Fe2Co3Pt3 intermetallic (space group Fmmm, orthorhombic) / MACE-MPA-0 (machine-learned potential) / unit cell volume (Z = 4): 425.3 Å³
GaHg12Cs12Sb11Se36 (space group Cm, monoclinic) / HSEsol / unit cell volume: 4555 Å³ / number of atoms in the cell: 144 / volume per atom: 31.63 Å³
La2CuAl7 intermetallic (space group P4mm, tetragonal) / DFT-HSE06 / unit cell volume (Z = 1): 203.8 Å³ / volume per atom: 20.38 Å³
platinum boride Pt2B (space group P63/mmc, hexagonal) / DFT-r2SCAN / unit cell volume (6 atoms): 76.68 Å³